DFT results

[r²SCAN] NaBS2O8 in P2/c, electron self-trapping: migration barrier = 2.03 eV